* Zr2MnAl3 in P63/mmc: r2SCAN ⟨V_Bader⟩(Zr) 17.1 Å^3, ⟨V_Bader⟩(Mn) 19.1 Å^3, ⟨V_Bader⟩(Al) 17.3 Å^3
* MoCo2Ru in Pmm2: r2SCAN ⟨V_Bader⟩(Mo) 13.4 Å^3, ⟨V_Bader⟩(Co) 11.1 Å^3, ⟨V_Bader⟩(Ru) 14.6 Å^3
* Ni5RuZn6 in Cmmm: r2SCAN ⟨V_Bader⟩(Ni) 12.1 Å^3, ⟨V_Bader⟩(Ru) 16.0 Å^3, ⟨V_Bader⟩(Zn) 11.0 Å^3
* ZnSn(SO4)3 in R3c: r2SCAN ⟨V_Bader⟩(Zn) 8.3 Å^3, ⟨V_Bader⟩(Sn) 9.6 Å^3, ⟨V_Bader⟩(S) 3.5 Å^3, ⟨V_Bader⟩(O) 16.0 Å^3
* YbFe2Si2 in I4/mmm: r2SCAN ⟨V_Bader⟩(Yb) 14.5 Å^3, ⟨V_Bader⟩(Fe) 13.3 Å^3, ⟨V_Bader⟩(Si) 17.7 Å^3
* CsVMo2O8 in P-3m1: r²SCAN+U ⟨V_Bader⟩(Cs) 35.5 Å^3, ⟨V_Bader⟩(V) 7.8 Å^3, ⟨V_Bader⟩(Mo) 11.6 Å^3, ⟨V_Bader⟩(O) 18.0 Å^3
* BaRh3Zn2 in P6/mmm: r2SCAN ⟨V_Bader⟩(Ba) 23.2 Å^3, ⟨V_Bader⟩(Rh) 19.8 Å^3, ⟨V_Bader⟩(Zn) 12.9 Å^3
* RuPd2In3 in P4/mmm: r2SCAN ⟨V_Bader⟩(Ru) 18.1 Å^3, ⟨V_Bader⟩(Pd) 18.4 Å^3, ⟨V_Bader⟩(In) 15.8 Å^3
* Y6Rh5Ag in Immm: r2SCAN ⟨V_Bader⟩(Y) 14.9 Å^3, ⟨V_Bader⟩(Rh) 26.4 Å^3, ⟨V_Bader⟩(Ag) 24.7 Å^3
* RbPrTe4 in P4/nbm: r²SCAN+rVV10 ⟨V_Bader⟩(Rb) 29.8 Å^3, ⟨V_Bader⟩(Pr) 21.6 Å^3, ⟨V_Bader⟩(Te) 42.1 Å^3
* SrCrN2 in P2_1/c: r2SCAN ⟨V_Bader⟩(Sr) 17.8 Å^3, ⟨V_Bader⟩(Cr) 8.8 Å^3, ⟨V_Bader⟩(N) 16.4 Å^3
* Ca2InGe in Amm2: r2SCAN ⟨V_Bader⟩(Ca) 16.0 Å^3, ⟨V_Bader⟩(In) 40.0 Å^3, ⟨V_Bader⟩(Ge) 39.4 Å^3
* Y(CN2)F in P2_1/m: r2SCAN ⟨V_Bader⟩(Y) 12.6 Å^3, ⟨V_Bader⟩(C) 5.4 Å^3, ⟨V_Bader⟩(N) 15.2 Å^3, ⟨V_Bader⟩(F) 12.3 Å^3
* FeIrCuGa in F-43m: r2SCAN ⟨V_Bader⟩(Fe) 10.3 Å^3, ⟨V_Bader⟩(Ir) 19.6 Å^3, ⟨V_Bader⟩(Cu) 11.3 Å^3, ⟨V_Bader⟩(Ga) 11.3 Å^3
* Cs3Mg2H7 in I4/mmm: r2SCAN ⟨V_Bader⟩(Cs) 34.9 Å^3, ⟨V_Bader⟩(Mg) 6.6 Å^3, ⟨V_Bader⟩(H) 13.5 Å^3
* InSiP3 in Pnma: r2SCAN ⟨V_Bader⟩(In) 17.5 Å^3, ⟨V_Bader⟩(Si) 8.9 Å^3, ⟨V_Bader⟩(P) 25.4 Å^3
* Tl2SrFeCl6 in P2_1/c: r²SCAN+U+rVV10 ⟨V_Bader⟩(Tl) 31.2 Å^3, ⟨V_Bader⟩(Sr) 18.1 Å^3, ⟨V_Bader⟩(Fe) 10.9 Å^3, ⟨V_Bader⟩(Cl) 30.6 Å^3
* KCu4AsS4 in P21: r2SCAN ⟨V_Bader⟩(K) 21.0 Å^3, ⟨V_Bader⟩(Cu) 13.9 Å^3, ⟨V_Bader⟩(As) 19.7 Å^3, ⟨V_Bader⟩(S) 24.4 Å^3
* Sc3SbTe2 in Immm: r²SCAN+rVV10 ⟨V_Bader⟩(Sc) 12.4 Å^3, ⟨V_Bader⟩(Sb) 38.2 Å^3, ⟨V_Bader⟩(Te) 37.8 Å^3
* Ca2MnPd4As3 in P-4m2: r2SCAN ⟨V_Bader⟩(Ca) 13.8 Å^3, ⟨V_Bader⟩(Mn) 13.9 Å^3, ⟨V_Bader⟩(Pd) 20.8 Å^3, ⟨V_Bader⟩(As) 21.2 Å^3
* CaLaGa4 in Immm: r2SCAN ⟨V_Bader⟩(Ca) 15.5 Å^3, ⟨V_Bader⟩(La) 24.0 Å^3, ⟨V_Bader⟩(Ga) 25.4 Å^3
* C17H15N7O in P-1: r²SCAN+rVV10 ⟨V_Bader⟩(C) 9.6 Å^3, ⟨V_Bader⟩(H) 5.6 Å^3, ⟨V_Bader⟩(O) 17.6 Å^3, ⟨V_Bader⟩(N) 15.1 Å^3
* LaCuTe2 in P2/m: r²SCAN+rVV10 ⟨V_Bader⟩(La) 23.0 Å^3, ⟨V_Bader⟩(Cu) 16.5 Å^3, ⟨V_Bader⟩(Te) 40.6 Å^3
* (C4H4N2)(C6H2O2F4) in P-1: r²SCAN+rVV10 ⟨V_Bader⟩(C) 8.2 Å^3, ⟨V_Bader⟩(H) 4.3 Å^3, ⟨V_Bader⟩(O) 17.3 Å^3, ⟨V_Bader⟩(N) 14.5 Å^3, ⟨V_Bader⟩(F) 14.9 Å^3